DFT results

crystal & symmetry & theory & result \\
\hline
monoclinic K3GaTe3 & P21/c, no. 14 & r²SCAN+SOC & spin splitting of the valence band 0.00 meV; valence-band spin-splitting coefficient α 0.00 eV Å; SOC-induced conduction-band spin splitting 0.00 meV; k-linear conduction-band spin-splitting coefficient 0.00 eV Å \\
monoclinic K3Ca2PaSe6 & C2/m, no. 12 & r²SCAN+SOC & spin splitting of the valence band 0.00 meV; valence-band spin-splitting coefficient α 0.00 eV Å; SOC-induced conduction-band spin splitting 0.00 meV; k-linear conduction-band spin-splitting coefficient 0.00 eV Å \\
orthorhombic C5H9O4PS & Pna21, no. 33 & r²SCAN+SOC & spin splitting of the valence band 0.00 meV; SOC-induced conduction-band spin splitting 0.00 meV \\
triclinic C13H10BrClN2PdS & P-1, no. 2 & r²SCAN+SOC & spin splitting of the valence band 0.00 meV; valence-band spin-splitting coefficient α 0.00 eV Å; SOC-induced conduction-band spin splitting 0.00 meV; k-linear conduction-band spin-splitting coefficient 0.00 eV Å \\